First-principles data

Formula & Space group & Functional & Result \\
\hline
WV$_2$C$_3$ & Cm & r2SCAN+SOC & theoretical band-gap energy 0.00 eV \\
CeAgVO$_5$ & C2/c & DFT-r2SCAN & E$_f$ -2.49 eV atom⁻¹ \\
Sn3GeSe4 & Pm & r2SCAN+rVV10 & Sn 5s PDOS per atom integrated over occupied states 1.8; band center ε_5s − E$_{VBM}$ of occupied Sn states -5.92 eV; Sn 5p PDOS per atom integrated over occupied states 1.9; Ge 4s PDOS per atom integrated over occupied states 1.8; band center ε_4s − E$_{VBM}$ of occupied Ge states -7.17 eV; Ge 4p PDOS per atom integrated over occupied states 2.0 \\
BeSnPSb & Cc & HISS & theoretical min. direct gap 1.179 eV \\